First-principles data

Within HSE06, interstitial H in GaAl2P3 (Cc) is found to have a (+/-) charge transition level above the VBM of 1.28 eV and a (+/-) charge transition level below the CBM of 1.01 eV.

Within HSE06, Cl on O's site in BaSbO2Cl (Cmcm) (remark: further charges may be stable) is found to have a (+/-) charge transition level above the VBM of 3.07 eV and a (+/-) charge transition level below the CBM of 0.91 eV.

Within r²SCAN+rVV10 with HSE06 band edges, a native scandium interstitial in monoclinic YScSe₃ (C2/m) (remark: further charges may be stable) is found to have a (3+/2+) charge transition level above the VBM of 1.26 eV and a (3+/2+) charge transition level below the CBM of 0.18 eV.

Within r²SCAN with HSE06 band edges, manganese incorporated on the tantalum sublattice in orthorhombic LaTa₃O₉ (Pnma) (Wyckoff position 4a (0, 0, 0)) (remark: further charges may be stable) is found to have a (0/-) charge transition level above the VBM of 0.60 eV, a (0/-) charge transition level below the CBM of 3.69 eV, a (-/2-) charge transition level above the VBM of 2.76 eV, a (-/2-) charge transition level below the CBM of 1.54 eV, a (2-/3-) charge transition level above the VBM of 3.59 eV and a (2-/3-) charge transition level below the CBM of 0.70 eV.

Within DD-RSH-CAM, a tellurium-on-phosphorus antisite defect in tetragonal CuIn₃P₂Te₂ (P4̄m2) is found to have a (+/0) charge transition level above the VBM of 0.97 eV and a (+/0) charge transition level below the CBM of 0.00 eV.

Lithium incorporated on the strontium sublattice in hexagonal SrCuAs (P6₃/mmc) was studied in HSE06, where its (0/-) charge transition level above the VBM equals 0.00 eV and its (0/-) charge transition level below the CBM equals 0.54 eV.

A native vanadium interstitial in monoclinic AlVO₄ (C2/m) was studied in DD-RSH-CAM (remark: further charges may be stable), where its (4+/3+) charge transition level above the VBM equals 0.79 eV, its (4+/3+) charge transition level below the CBM equals 4.27 eV, its (3+/+) charge transition level above the VBM equals 1.76 eV and its (3+/+) charge transition level below the CBM equals 3.31 eV.

Cd on Ag's site in Ag2PO3F (C2/c) (site 4a at 0 0 0) was studied in r²SCAN with HSE06 band edges (remark: further charges may be stable), where its (+/0) charge transition level above the VBM equals 2.58 eV and its (+/0) charge transition level below the CBM equals 0.09 eV.

Within r²SCAN with HSE06 band edges, sulfur incorporated on the nitrogen sublattice in orthorhombic Zn₂AlO₂N (Cmc2₁) (remark: further charges may be stable) is found to have a (+/0) charge transition level above the VBM of 3.26 eV and a (+/0) charge transition level below the CBM of 0.05 eV.

Within HSE06, an oxygen vacancy in M-type YTaO₄ (crystallographic site 8f, atomic coordinates (0.24, 0.47, 0.21)) is found to have a (2+/+) charge transition level above the VBM of 3.52 eV, a (2+/+) charge transition level below the CBM of 2.20 eV, a (+/0) charge transition level above the VBM of 3.86 eV, a (+/0) charge transition level below the CBM of 1.86 eV, a (0/-) charge transition level above the VBM of 5.19 eV and a (0/-) charge transition level below the CBM of 0.52 eV.

Within HSE06, magnesium incorporated on the lanthanum sublattice in monoclinic La₂Ti₂SiO₉ (C2/m) (Wyckoff 4i, at 0.11 0 0.69 in direct coordinates) (remark: further charges may be stable) is found to have a (+/0) charge transition level above the VBM of 0.61 eV, a (+/0) charge transition level below the CBM of 3.64 eV, a (0/-) charge transition level above the VBM of 0.68 eV and a (0/-) charge transition level below the CBM of 3.57 eV.

Interstitial hydrogen in orthorhombic BaSiO₃ (P2₁2₁2₁) was studied in HSE06, where its (+/-) charge transition level above the VBM equals 4.39 eV and its (+/-) charge transition level below the CBM equals 2.00 eV.

Within r²SCAN with HSE06 band edges, Mg on Al's site in GaAlN2 (P3m1) (remark: further charges may be stable) is found to have a (0/-) charge transition level above the VBM of 0.65 eV and a (0/-) charge transition level below the CBM of 3.56 eV.

Interstitial O in monoclinic AlNbO4 (C2/m) was studied in r²SCAN with HSE06 band edges (remark: further charges may be stable), where its (2+/+) charge transition level above the VBM equals 0.70 eV, its (2+/+) charge transition level below the CBM equals 4.42 eV, its (+/0) charge transition level above the VBM equals 1.90 eV, its (+/0) charge transition level below the CBM equals 3.22 eV, its (0/2-) charge transition level above the VBM equals 2.89 eV and its (0/2-) charge transition level below the CBM equals 2.22 eV.

Interstitial copper in orthorhombic Au₂O(SeO₃)₂ (Pba2) was studied in r²SCAN+rVV10 with HSE06 band edges (remark: further charges may be stable), where its (2+/+) charge transition level above the VBM equals 0.77 eV and its (2+/+) charge transition level below the CBM equals 2.23 eV.

Nitrogen incorporated on the tellurium sublattice in orthorhombic Sc₂TeSe₂ (Immm) was studied in r²SCAN+rVV10 with HSE06 band edges, where its (0/-) charge transition level above the VBM equals 0.01 eV and its (0/-) charge transition level below the CBM equals 1.33 eV.